tetragonal SrTiO₃ (space group I4/mcm, tetragonal); r²SCAN; clamped-ion permittivity ε_∞ computed with the r2SCAN functional: 5.65 [measured: SrTiO3 (Pm-3m): electronic permittivity 6.2 (from n squared)]
AgCuAsO₄ (space group I4̄, tetragonal); MGGAC; magnetic moment per atom: 0.14 μ_B/atom